Computed values

| Compound | Space group | Method | Powder d_eff [pm/V] | Maximum SHG coefficient d for parallel pump and harmonic polarizations [pm/V] | Miller coefficient [pm/V] |
|---|---|---|---|---|---|
| tetragonal CdZnSi₂P₄ | I-4 | r²SCAN | 56.5 | 77.2 | 0.088 |
| triclinic BaGa₂SiSe₆ | P1 | r²SCAN | 20.9 | 31.9 | 0.146 |
| orthorhombic Mg₄Te₃S | Pmn2₁ | r²SCAN | 2.93 | 4.15 | 0.055 |
| monoclinic AgSeF₅ | Cc | r²SCAN | 0.52 | 1.04 | 0.118 |